[r2SCAN+rVV10 shifted to the HSE06 gap] orthorhombic Rb3NaBr4 (rubidium sodium bromide) in No. 65: photon energy at which the direct absorption coefficient reaches 1 μm⁻¹ = 5.34 eV, calculated absorption edge offset above Eg = 0.02 eV, photon energy at which the direct absorption coefficient reaches 10 μm⁻¹ = 6.15 eV, linear absorption coefficient (direct transitions, 589 nm) = 0.00 per μm, theoretical maximum power conversion efficiency of a 0.5 μm thick solar cell from direct absorption = 0.0 %